r2SCAN predicts that TmCo4B (space group P6/mmm) has an E_above_hull of 46 meV atom⁻¹, a DOS at the Fermi level of 0.58 per eV per atom, a band value of the electronic specific heat coefficient of 8.16 mJ/(mol K²), a ρ$_{calc}$ of 9.56 g/cm3 and a non-4f contribution to the total magnetic moment of 4.51 μB per formula unit.
r2SCAN predicts that Ca8Ir2Ga (space group C2/m) has an E_above_hull of 69 meV atom⁻¹, a crystal binding energy relative to isolated atoms of 3.35 eV atom⁻¹, a DOS at the Fermi level of 0.82 per eV per atom, a band value of the electronic specific heat coefficient of 21.2 mJ/(mol K²), a ρ$_{calc}$ of 3.99 g/cm3 and a formation energy E$_{f}$ calculated with spin–orbit coupling (SOC) of -0.265 eV atom⁻¹.
r2SCAN gives Ag6Zn5In (space group Cmmm) an E_above_hull of 38 meV atom⁻¹, a crystal binding energy relative to isolated atoms of 2.26 eV atom⁻¹, a DOS at the Fermi level of 0.23 per eV per atom, a band value of the electronic specific heat coefficient of 6.5 mJ/(mol K²) and a ρ$_{calc}$ of 9.27 g/cm3.
r2SCAN predicts that Zr2Ti3Cu2 (space group R3m) has an E_above_hull of 75 meV atom⁻¹, a crystal binding energy relative to isolated atoms of 4.78 eV atom⁻¹, a DOS at the Fermi level of 0.67 per eV per atom, a band value of the electronic specific heat coefficient of 10.99 mJ/(mol K²) and a ρ$_{calc}$ of 6.20 g/cm3.
r²SCAN+U predicts that tetragonal Ba$_{2}$Eu$_{3}$Cu$_{2}$Mn$_{2}$O$_{12}$ (space group I4/mmm) has an E_above_hull of 3 meV atom⁻¹, a DOS at the Fermi level of 0.49 per eV per atom, a band value of the electronic specific heat coefficient of 24.1 mJ/(mol K²) and a ρ$_{calc}$ of 7.27 g/cm3.
r2SCAN gives orthorhombic Ba$_{3}$Ga$_{3}$Si (space group Imm2) an E_above_hull of 28 meV atom⁻¹, a crystal binding energy relative to isolated atoms of 3.27 eV atom⁻¹, a DOS at the Fermi level of 0.47 per eV per atom, a band value of the electronic specific heat coefficient of 7.77 mJ/(mol K²) and a ρ$_{calc}$ of 4.82 g/cm3.
r2SCAN predicts that monoclinic Li$_{2}$CrUSe$_{4}$ (space group P2/m) has an E_above_hull of 45 meV atom⁻¹, a crystal binding energy relative to isolated atoms of 4.09 eV atom⁻¹, a DOS at the Fermi level of 0.25 per eV per atom, a band value of the electronic specific heat coefficient of 4.80 mJ/(mol K²), a ρ$_{calc}$ of 5.97 g/cm3 and a formation energy E$_{f}$ calculated with spin–orbit coupling (SOC) of -1.309 eV atom⁻¹.
r²SCAN+U predicts that cubic BaFeO3 (space group Pm-3m) has an E_above_hull of 48 meV atom⁻¹, a DOS at the Fermi level of 0.17 per eV per atom, a band value of the electronic specific heat coefficient of 2.05 mJ/(mol K²) and a ρ$_{calc}$ of 6.44 g/cm3. In experiments on BaFeO3 (perovskite type), the density is 6.303 g/cm³ (X-ray cell volume).